Computed values

When Ba₂IrGaN [P4/mmm] is calculated with r2SCAN+rVV10, the unsigned on-site spin magnetic moment (Ga, w/ SOC) is 0.22 μB. We ran r2SCAN+U on MnSbO₄ [Cmmm] and found that its unsigned on-site spin magnetic moment (Mn, w/ SOC) is 3.37 μB.